DFT results

Formula, Space group, System, Method, Remark, Result
alpha-SnSe, Pnma, Sn on Se's site, r²SCAN+rVV10 with HSE06 band edges, -, transition level ε(0/−) measured from the VBM 0.53 eV; transition level ε(0/−) measured down from the CBM 0.51 eV
ML arsenene/ZrSiS interface, -, -, r²SCAN+rVV10 with HSE06 band edges, "this method failed a lab check: a barrier's change between two contacts, against spectra", Schottky barrier height for electrons 1.243 eV; Schottky barrier height for holes 0.862 eV